{"compound": "ScTi3Rh4", "space_group": "P4/mmm", "method": "r²SCAN", "CIELAB lightness": 72, "a* value": 4, "CIE b*": -2, "chroma (C*ab)": 5}
{"compound": "Ba2NdSbO6", "space_group": "Fm-3m", "system": "121Sb Mössbauer spectrum", "method": "r²SCAN", "Sb IS vs. InSb [mm/s]": 8.32, "nuclear quadrupole coupling constant of antimony [mm/s]": 0.00}
{"compound": "corundum-type indium sesquioxide", "system": "-1.5% equibiaxial strain in (11-20)", "method": "PBEsol", "remark": "doubtful", "ε(0)": 13}
{"compound": "Ba6In5N", "space_group": "R-3c", "system": "neutral nitrogen vacancy, N-rich", "method": "r²SCAN", "formation energy before geometry optimization [eV]": 2.62}
{"compound": "CsFeI4 (caesium tetraiodoferrate(III))", "space_group": "P21/c", "method": "r2SCAN+U+rVV10", "energy above hull (E_hull) [meV/atom]": 24, "theoretical density [g/cm3]": 4.47, "E_form (SOC) [eV atom⁻¹]": -0.809}
{"compound": "YbCd", "space_group": "Pm-3m", "method": "Ziman's formula (on r2SCAN's electron-phonon coupling, with PBEsol's spin-orbit correction)", "r2SCAN phonon-limited temperature coefficient of resistivity α at 300 K with any correction for spin-orbit coupling [% per K]": 0.341}
{"compound": "YMgZn4", "space_group": "P6/mmm", "method": "r2SCAN with the coupling to phonons", "γ (r2SCAN) [mJ/(mol K²)]": 10.56}
{"compound": "CaYAgSe3", "space_group": "P21/m", "system": "temperature: 300 K", "method": "r2SCAN+rVV10", "κL [W/m·K]": 1.4, "lattice thermal conductivity κ_pure of isotopically pure material [W/m·K]": 1.4, "lattice contribution to the thermal conductivity with 100 nm grains [W/m·K]": 1.1, "thermal diffusivity α (lattice only) [mm²/s]": 0.86, "ρc_v [MJ/(m³ K)]": 1.63, "specific-heat-weighted anharmonic phonon linewidth in percent of frequency": 3.7}
{"compound": "In2AlCrSe6", "space_group": "C2/c", "method": "r²SCAN", "ΔE to next VB (same spin) [eV]": 0.03}
{"compound": "C13H22N2O", "space_group": "P-1", "method": "HSE06", "computed direct band gap [eV]": 6.10, "computed band gap in the presence of spin-orbit coupling [eV]": 6.06}
{"compound": "Y3NiGa3Sn2", "space_group": "P-62m", "method": "r²SCAN", "mean atoms-in-molecules (AIM) basin volume for Y [Å³]": 16.7, "mean atoms-in-molecules (AIM) basin volume for Ni [Å³]": 17.3, "mean atoms-in-molecules (AIM) basin volume for Ga [Å³]": 20.5, "mean atoms-in-molecules (AIM) basin volume for Sn [Å³]": 32.7}
{"compound": "CoMnP2O7", "space_group": "P1", "method": "HSE06", "computed direct band gap [eV]": 4.57}
{"compound": "CaPd4InSn2", "space_group": "R-3m", "method": "r²SCAN", "average volume per atom [Å3/atom]": 19}
{"compound": "Pd(111)/NiF2(101) junction", "method": "r2SCAN+rVV10", "remark": "this method failed a lab check: work of separation", "work of separation per unit area [J/m^2]": 1.15}
{"compound": "Au5InTe", "space_group": "P4/mmm", "method": "r²SCAN", "formation enthalpy [eV atom⁻¹]": 0.0}
{"compound": "GaAl3Sb4(100) surface", "space_group": "P-43m", "system": "half a layer of GaAl termination above 2 Sb, from the bulk band edges", "method": "r2SCAN+rVV10", "surface IP [eV]": 4.8}
{"compound": "Pb3Y2Si3O12", "space_group": "P63/m", "method": "r²SCAN", "average volume per atom [Å3/atom]": 14}
{"compound": "gamma-palladium dichloride", "method": "r2SCAN + SOC", "remark": "The undoped crystal's own electrons and holes change the coefficient by 10 μV/K or more up to 10¹⁸ per cm³ at 600 K and up to 10¹⁹ at 900 K, and the second set's often at heavier doping and lower temperature too. Those values, of which some even have their sign reversed, hang on the gap, and on giving electrons and holes the same relaxation time. r2SCAN usually makes a gap too narrow. HSE06 gives these bands a gap of 2.08 eV", "intrinsic Seebeck coefficient at 600 K [μV/K]": -334, "intrinsic Seebeck coefficient at 900 K [μV/K]": -280}
{"compound": "Ga2InSb2", "space_group": "P-3m1", "method": "HSE06", "bulk elastic modulus [GPa]": 38}
{"compound": "HgCdSe2", "space_group": "Pmn21", "method": "r2SCAN + SOC", "remark": "The undoped crystal's own electrons and holes change the coefficient by 10 μV/K or more up to 10¹⁸ per cm³ at 300 K, up to 10¹⁹ at 600 K and up to 10²⁰ at 900 K, and the second set's often at heavier doping and lower temperature too. Those values, of which some even have their sign reversed, hang on the gap, and on giving electrons and holes the same relaxation time. r2SCAN usually makes a gap too narrow. HSE06 gives these bands a gap of 0.56 eV", "relaxation-time-normalized electrical conductivity of the undoped crystal at 300 K [×10¹⁸ per Ω m s]": 0.10, "relaxation-time-normalized electrical conductivity of the undoped crystal at 600 K [×10¹⁸ per Ω m s]": 0.66, "relaxation-time-normalized electrical conductivity of the undoped crystal at 900 K [×10¹⁸ per Ω m s]": 1.6}
{"compound": "CaGa4O7", "space_group": "C2/c", "system": "hole carriers", "method": "r2SCAN + SOC", "Seebeck coefficient at 300 K and a carrier concentration of 1e+18 cm⁻³ [μV/K]": 690, "Seebeck coefficient at 300 K and a carrier concentration of 1e+19 cm⁻³ [μV/K]": 492, "Seebeck coefficient at 300 K and a carrier concentration of 1e+20 cm⁻³ [μV/K]": 292, "Seebeck coefficient at 300 K and a carrier concentration of 1e+21 cm⁻³ [μV/K]": 85}
{"compound": "Cs2TlCaCl5", "space_group": "P4/mmm", "method": "r2SCAN+rVV10", "energy above hull (E_hull) [meV/atom]": 60, "atomization energy per atom [eV atom⁻¹]": 3.63, "theoretical density [g/cm3]": 3.58, "E_form (SOC) [eV atom⁻¹]": -2.204}
{"compound": "Rb4UBr7", "space_group": "C2/m", "method": "HSE06", "size of the largest magnetic moment inside any uranium atomic sphere [μ_B]": 2.76}
{"compound": "NiPtF6", "space_group": "R-3", "method": "r2SCAN+U", "average frequency weighted by the Ni partial VDOS [1/cm]": 230, "average frequency weighted by the Pt partial VDOS [1/cm]": 199, "average frequency weighted by the F partial VDOS [1/cm]": 347}